{"compound": "NiMnO2F2", "space_group": "Cmmm", "method": "r2SCAN+rVV10", "remark": "not the ground state", "unit-cell volume [Å³]": 123.1, "number of atoms in the cell": 12, "volume per atom [Å³]": 10.26}
{"compound": "MnVO3(SO4)", "space_group": "P21", "method": "r2SCAN+U+rVV10", "unit cell volume (20 atoms) [Å³]": 275.8}